Calculated properties

DFT (r2SCAN) run on BeZnSi2P4 (space group I-4), at 600 K finished: κL,a = 17 W/m-K, lattice thermal conductivity along the b axis = 17 W/m-K, c-axis phonon thermal conductivity kph = 16 W/m-K
r2SCAN+rVV10 run on Zn2GeTe4 (space group I-42m), at 300 K finished: κL,a = 3.9 W/m-K, lattice thermal conductivity along the b axis = 3.9 W/m-K, c-axis phonon thermal conductivity kph = 5.6 W/m-K
r2SCAN+U run on BiNiO(AsO4) (space group P-1), at 300 K finished: lattice thermal conductivity κL = 4.9 W/m-K, isotopically pure κph = 4.9 W/m-K, lattice thermal conductivity of a polycrystal with 100 nm grains = 3.0 W/m-K, phonon thermal diffusivity = 2.0 mm²/s, volumetric heat capacity at constant volume = 2.41 MJ/(m³ K), Cv-weighted anharmonic phonon linewidth as % of frequency = 1.9
DFT (r2SCAN) run on Ba2CuF6 (space group Cmce), at 300 K finished: κL,a = 0.77 W/m-K, lattice thermal conductivity along the b axis = 1.1 W/m-K, c-axis phonon thermal conductivity kph = 1.0 W/m-K
DFT (r2SCAN) run on ordered Mg2Ge0.5Si0.5 (space group R-3m), at 600 K finished: lattice thermal conductivity κL = 3.4 W/m-K, isotopically pure κph = 3.5 W/m-K, lattice thermal conductivity of a polycrystal with 100 nm grains = 2.8 W/m-K, phonon thermal diffusivity = 1.8 mm²/s, volumetric heat capacity at constant volume = 1.89 MJ/(m³ K), Cv-weighted anharmonic phonon linewidth as % of frequency = 2.9
DFT (r2SCAN) run on FeRuP4 (space group P2/m), at 600 K finished: κL,a = 20 W/m-K, lattice thermal conductivity along the b axis = 23 W/m-K, c-axis phonon thermal conductivity kph = 19 W/m-K
DFT (r2SCAN) run on Rb2Ti6O13 (space group C2/m), at 300 K finished: κL,a = 2.9 W/m-K, lattice thermal conductivity along the b axis = 5.7 W/m-K, c-axis phonon thermal conductivity kph = 3.7 W/m-K
r2SCAN+rVV10 run on Ge2Te3 (space group P-31m), at 300 K finished: lattice thermal conductivity κL = 1.9 W/m-K, isotopically pure κph = 1.9 W/m-K, lattice thermal conductivity of a polycrystal with 100 nm grains = 1.4 W/m-K, phonon thermal diffusivity = 1.4 mm²/s, volumetric heat capacity at constant volume = 1.36 MJ/(m³ K), Cv-weighted anharmonic phonon linewidth as % of frequency = 2.6